Calculated properties

SevenNet-l3i5 (machine-learned potential) run on Nb2Mo5 in I4/mmm, no. 139, uniaxial [110] strain of -0.8% finished: volume = 16.5 Å³/atom
DFT-r2SCAN run on In12Ga4Ir2O15 in Pnn2, no. 34 finished: mean Bader basin volume (In) = 17.4 Å³, mean Bader basin volume (Ga) = 8.6 Å³, mean Bader basin volume (Ir) = 25.5 Å³, mean Bader basin volume (O) = 13.8 Å³
DFT-r2SCAN run on BaSr3Ni4Si4 in I4mm, no. 107, 1 GPa finished: lowest optical phonon at the zone centre (negative if imaginary) = 77.30 cm⁻¹
DFT-r2SCAN run on Y4Rh3In in P4/mmm, no. 123 finished: width of hyperbolic range = 0.00 eV, mean interband ε2 from 800 to 2500 nm = 23
DFT-r2SCAN run on lithium orthotellurate in R-3, no. 148 finished: strongest Raman line = 702 cm-1, strongest Raman line percent of area = 46, strongest Raman line efficiency = 180 ×10⁻⁹ per cm per sr, total Raman efficiency = 390 ×10⁻⁹ per cm per sr, mean electronic permittivity = 2.90
r2SCAN + SOC run on BiInO2 in P6_3/mmc, no. 194 (remark: The undoped crystal's own electrons and holes change the coefficient by 10 μV/K or more up to 10²¹ per cm³ at 300 K, up to 10²¹ at 600 K and up to 10²¹ at 900 K, and the second set's often at heavier doping and lower temperature too. Those values, of which some even have their sign reversed, hang on the overlap, and on giving electrons and holes the same relaxation time. r2SCAN can close a real gap) finished: undoped Seebeck coefficient (300 K) = 0 μV/K, undoped Seebeck coefficient (600 K) = 1 μV/K, undoped Seebeck coefficient (900 K) = 1 μV/K
DFT-r2SCAN run on MgNi3Sn3 in R-3, no. 148 finished: quadrupole coupling size (Ni) = 9.58 MHz, highest NQR line (Ni) = 5.13 MHz, field gradient Vzz (Sn) = -13.6 ×10²¹ V/m², field gradient's asymmetry (Sn) = 0.68
optB88-vdW run on WTaRh6 in P-6m2, no. 187 finished: density of states within about 0.2 eV of the Fermi level = 0.679 states/eV per atom
AM05 run on AgSnGaF6 in P312, no. 149, 10 GPa finished: calculated smallest direct gap = 2.373 eV
r2SCAN + SOC run on erbium oxysulfide in P-3m1, no. 164, conduction-band electrons finished: Seebeck coefficient at 600 K (doping 1e+18 per cm³) = -596 μV/K, Seebeck coefficient at 600 K (doping 1e+19 per cm³) = -398 μV/K, Seebeck coefficient at 600 K (doping 1e+20 per cm³) = -211 μV/K, Seebeck coefficient at 600 K (doping 1e+21 per cm³) = -78 μV/K
DD-RSH-CAM run on magnesium silicon phosphide in Pna2_1, no. 33, Si_Mg (remark: further charges may be stable) finished: transition level above valence band (+2/+1) = 1.39 eV, transition level below conduction band (+2/+1) = 1.33 eV, transition level above valence band (+1/0) = 1.67 eV, transition level below conduction band (+1/0) = 1.05 eV
DFT-HSE06 run on hafnium germanate in I4_1/amd, no. 141 finished: calculated least direct gap = 6.19 eV
DFT-r2SCAN run on VNi6Ge in P4/mmm, no. 123 finished: interband ε2 (3 eV) = 15, interband ε2 (5 eV) = 7.3
DFT-r2SCAN run on Y5AsSe4 in Immm finished: reflectance (450 nm) = 12 %, reflectance (550 nm) = 16 %, reflectance (633 nm) = 60 %, reflectance (650 nm) = 66 %
PET-OMAD-S (machine-learned potential) run on hexagonal diamond silicon finished: bulk modulus = 85 GPa; vs measured: Si (cubic, Fd-3m): bulk modulus 100 GPa
DFT-HSE06 run on nickel orthovanadate in Cmce, no. 64, inner-shell 1s electrons of O atoms finished: binding energy from the valence band top = 527.10 eV